DFT results

Formula; Symmetry; Functional; Computed absorption onset energy minus bandgap [eV]; Threshold energy for direct absorption of 10 per micrometer [eV]; Linear absorption coefficient (direct transitions, 589 nm) [per μm]; Ideal solar conversion efficiency of a 0.5 micron thick PV cell without phonon-assisted absorption [%]
Ge4As2Te7; R-3m; r2SCAN+rVV10 shifted to the HSE06 gap; 0.14; 0.76; 150; 5.9
strontium manganese molybdenum oxide (Sr2MnMoO6); C2/c; r2SCAN+U shifted to the HSE06 gap; 0.40; 2.10; 10; 17.2